Calculated properties

HSE run on VAu (P2₁/m) finished: volume of the conventional unit cell = 61.49 Å³, number of atoms in the cell = 4
GGA-PBEsol run on A15 Cr₃Si finished: unit-cell volume (8 atoms) = 89.04 Å³
r2SCAN+rVV10 run on C₂₈H₂₀Br₂HgN₈O₂ (P1̄) finished: conventional cell volume = 638.1 Å³, number of atoms in the cell = 61
r²SCAN run on Cr₂NiIr (Pmm2) finished: cell volume V (4 atoms) = 51.40 Å³
HSE06+D3(BJ) run on InTe (P1̄) finished: conventional cell volume (Z = 2) = 117.4 Å³
r²SCAN run on La₃FeCu (C2/m) finished: conventional cell volume = 558.4 Å³, number of formula units Z = 4
GGA-PBEsol run on Mg₃Ag₂P₂Te (P4/mmm) finished: cell volume V = 156.1 Å³, number of formula units Z = 1
r²SCAN run on V (Im3̄m) finished: cell volume (2 atoms) = 26.50 Å³, volume per atom = 13.25 Å³
r2SCAN+rVV10 run on ScNb₂B₄ (Immm) finished: cell volume V = 149.7 Å³, number of atoms in the cell = 14
r²SCAN run on Cd₂Ge₂N₃I₃ (R3) finished: cell volume (hexagonal axes, 30 atoms) = 737.6 Å³
r²SCAN run on HfNbSi₂ (Pmn2₁) finished: unit cell volume = 128.8 Å³, number of atoms in the cell = 8
r2SCAN+U run on Li₃Co₃MnO₈ (C2/m) finished: unit cell volume = 258.9 Å³, number of formula units Z = 2
r²SCAN run on purple plague (AuAl₂) (Fm3̄m) finished: volume of the conventional unit cell (Z = 4) = 216.5 Å³
r²SCAN run on Ca₂FeCoB₂ (P4̄m2) finished: unit-cell volume = 105.5 Å³, number of atoms in the cell = 6
r2SCAN+rVV10 run on Al3BC3 (P63/mmc) finished: unit-cell volume (Z = 2) = 158.5 Å³
GGA-PBE run on TiTaAlC (P63mc) finished: conventional cell volume (Z = 2) = 113.4 Å³